First-principles data

At the DFT (PBEsol) level, a Ti₆PtTe₂(101̄0) slab (#189) (6.2 Å slab) shows a surface energy of 1.40 J/m².
At the r2SCAN+rVV10 level, a ZnAlSbSe(010) slab (#29) shows a surface energy of 0.38 J/m².